According to DFT (r2SCAN), orthorhombic Al₅Ir₆Mg in Immm, No. 71 has a unit cell volume (24 atoms) of 324.7 Å³ and a volume per atom of 13.53 Å³.

At the r2SCAN+rVV10 level, CdZnSe2 in Pnma shows a unit cell volume (16 atoms) of 388.3 Å³.

At the r2SCAN+D3(BJ) level, monoclinic InSbSe₃ in P2₁/m, No. 11 shows a unit cell volume (10 atoms) of 265.3 Å³.

According to DFT (r2SCAN), tetragonal Sc₂LiNaTe₄ in I4̄, No. 82 has a unit cell volume of 582.2 Å³ and a number of formula units Z of 2.